Calculated properties

When the monoclinic Sb2S3(001) surface [No. 12] (outermost layer S, subsurface S and Sb) is calculated with r2SCAN+rVV10, the tensile surface stress averaged over directions is 0.0 N/m.
When rhombohedral ScAl2CON [No. 166] is calculated with DFT-r2SCAN, the electron Frohlich coupling is 1.68, the electron polaron binding is 134 meV and the mean longitudinal polar phonon is 78 meV.
When orthorhombic Ga2Al2N3As [No. 35] is calculated with PET-OMAD-S (machine-learned potential), the shear modulus (Hill average) is 77.59 GPa, the Young's modulus (Hill average) is 196.5 GPa, the Poisson's ratio (Hill average) is 0.266, the Vickers hardness (empirical estimate) is 11.72 GPa, the longitudinal speed of sound in a polycrystal is 7.126 km/s and the transverse speed of sound in a polycrystal is 4.023 km/s.
We ran DFT-r2SCAN on cubic Pd16S7 [No. 217] and found that its electrons per atom (filled shells, Pd 4d) is 9.2, its band centre from the Fermi level (filled shells, Pd 4d) is -2.60 eV, its electrons per atom (filled shells, S 3p) is 4.4 and its band centre from the Fermi level (filled shells, S 3p) is -4.84 eV.
When the In0.1875Al0.0625Ga0.75N/AlxGa1−xN (x = 0.375) heterojunction, coherently strained to (0001)-oriented GaN is calculated with HSE06 + spin-orbit coupling, the electron barrier from the first layer into the second is 0.839 eV, the calculated first layer's gap is 2.653 eV and the calculated second layer's gap is 3.881 eV.
We ran r2SCAN + spin-orbit coupling on tetragonal Zr2VNi [No. 123] and found that its orbital moments (spins along c, V) is -0.033 μB and its orbital moments (spins along a, V) is -0.035 μB.
We ran r2SCAN with HSE06 band edges on a vacancy on the arsenic sublattice (VAs) in tetragonal MgCuAs [No. 129] (in the growth that favours it most) (remark: further charges may be stable) and found that its formation energy with Fermi level at valence band top (charge +1) is 2.40 eV and its formation energy with Fermi level at valence band top (charge 0) is 2.62 eV.
We ran r2SCAN+rVV10 on monoclinic SnGeO3 [No. 14] (remark: has imaginary modes) and found that its most imaginary phonon frequency is -15 cm-1 and its highest phonon frequency is 824 cm-1.
We ran DFT-r2SCAN on a neutral Y vacancy in LaYRu2Ga2 [P-3m1] (Y-rich) (remark: Another defect let the crystal relax to a form that is 5 meV per atom lower, so the crystal may be unstable, though in a metal so small a gain may come from the sampling of k-points) and found that its unrelaxed formation energy is 4.24 eV and its change of net moment is 0.0 μB.
We ran r2SCAN+U on the (01-1) surface of Zr2MoO6 [P-1] (ending in O over O and Zr2MoO2) and found that its surface energy is 0.91 J/m².
When rhombohedral Sn3TeSe5 [No. 146] is calculated with r2SCAN+rVV10 (remark: doubtful: it relaxed to a cell whose proportions differ from the given one's by over 8%), the volume is 27.5 Å³ per atom.
When rhombohedral Gd6BCl12 [No. 148] is calculated with r2SCAN+rVV10, the nearest neighbours (Gd–B) is 2.63 Å and the nearest neighbours (Gd–Cl) is 2.66 Å.
When the tetragonal Na4UO5(001) surface [No. 87] (outermost layer Na4UO5, subsurface Na4UO5) is calculated with DFT-r2SCAN, the surface energy is 0.60 J/m².
When orthorhombic Zr3MnIr2 [No. 65] is calculated with DFT-r2SCAN, the volume is 18.0 Å³ per atom.
When triclinic Mn2Ti3V(PO4)6 [No. 1] is calculated with r2SCAN+U, the elastic constant (C44) is 63.1 GPa, the elastic constant (C55) is 59.5 GPa, the elastic constant (C66) is 57.0 GPa, the elastic constant (C14) is 2.4 GPa, the elastic constant (C15) is -6.5 GPa and the elastic constant (C16) is 2.4 GPa.
When a vacancy on the oxygen sublattice (VO) in triclinic C19H13BrO3S [No. 2] (site 2i at 0.23 0.6 0.38, in equilibrium with the phases into which the crystal would decompose) is calculated with r2SCAN+rVV10 with HSE06 band edges (remark: Its formation energy is below zero at every Fermi level, so either the crystal takes up this defect in bulk, or a competing phase that would limit it isn't listed), the formation energy with Fermi level at valence band top (charge 0) is -0.20 eV.
We ran r2SCAN+rVV10 on orthorhombic Ba3Sb2O [No. 55] and found that its bulk over shear modulus is 1.65, its longitudinal sound speed is 3.40 km/s, its transverse sound speed is 1.97 km/s, its mean sound speed is 2.18 km/s, its Debye temperature is 202 K and its minimum lattice thermal conductivity is 0.39 W/(m K).
When orthorhombic HfGaGe [No. 74] is calculated with r2SCAN+SOC, the density of states within about 0.2 eV of the Fermi level is 0.497 states/eV per atom.
When triclinic K2SnSe3 [No. 2] is calculated with DFT-PBEsol, the lowest optical phonon at the zone centre (negative if imaginary) is 35.52 cm⁻¹, the mean electronic relative permittivity is 4.825 and the long-wavelength refractive index (mean over directions) is 2.197.
When LaY2Mg3Pt3 [Amm2] is calculated with DFT-r2SCAN, the mean Bader basin volume (La) is 22.6 Å³, the mean Bader basin volume (Y) is 16.6 Å³, the mean Bader basin volume (Mg) is 7.4 Å³ and the mean Bader basin volume (Pt) is 39.9 Å³.
We ran DFT-r2SCAN on the Ti2Cu3/Si(110) interface and found that its interface energy is -0.14 J/m².
When BaPbBr2F2 [P4mm] is calculated with DFT-r2SCAN, the calculated least direct gap with spin-orbit coupling is 3.30 eV.
In experiments on SrO (Fm-3m), the band gap is 5.7 eV. We ran DD-RSH-CAM on rock-salt SrO [No. 225] and found that its calculated band gap is 6.43 eV.
We ran DFT-HSE06 on the tetragonal Ag2SiAs2(110) surface [No. 122] (7.2 Å film) and found that its mean distance to the nearest neighbour is 2.440 Å, its distance between the film's outermost nuclei is 6.469 Å and its shortest distance between two atoms is 2.279 Å.
When monoclinic NiPdPt6Ge4 [No. 6] is calculated with DFT-PBEsol, the lattice constant a is 6.668 Å, the lattice constant b is 3.361 Å, the lattice constant c is 8.018 Å, the density is 15.03 g/cm³, the mean distance to the nearest neighbour is 2.443 Å and the β of the conventional cell is 91.39 °.
When orthorhombic ordered Mg0.5Cd0.5S0.5Se0.5 [No. 25] is calculated with HSE03, the calculated smallest direct gap is 2.425 eV.
We ran a fit to the RPA's screening (on r2SCAN's bands) on monoclinic Tl2Hg3Te4 [No. 15] and found that its inverse range of the screening is 1.16 Å⁻¹.
When fluorine diffusing interstitially in rhombohedral LaAlO3 (1- charge state) is calculated with RPA+ on HSE06's orbitals (remark: this method missed its lab check), the migration barrier (in all three dimensions) is 0.93 eV.
When SrAg2GeS4 [I222] is calculated with DFT (LDA) (remark: doubtful: it includes the strain energy of another functional's geometry), the formation energy is -0.80 eV per atom.
When PbClF(001)/InSb(100) is calculated with r2SCAN+rVV10 with HSE06 band edges, the valence offset (film less substrate) is -3.80 eV and the conduction offset (film less substrate) is 0.273 eV.
When monoclinic Rb2CeSnSe4 [No. 10] is calculated with r2SCAN+rVV10 shifted to the HSE06 gap, the calculated onset above band gap is 0.14 eV, the onset of direct absorption at 10 per μm is 1.32 eV, the direct absorption at 589 nm is 2.0 per μm and the efficiency of an ideal solar cell 0.5 μm thick by direct absorption is 23.6 %.
We ran DFT-HSE06 on rhombohedral Cs4ZnP2 [No. 166] and found that its calculated least direct gap is 1.94 eV and its calculated band gap with spin-orbit coupling is 1.60 eV.